Compound	Symmetry	Case	Theory	Hole mass (harmonic mean over directions) [m_e]
ordered In₀.₆₂₅Ga₀.₃₇₅Se	Pm	same cell size and shape as In₅Ga₃S₈	SCAN	1.200
TaK₃Te₄	I4̄3m	-	SCAN+rVV10	0.668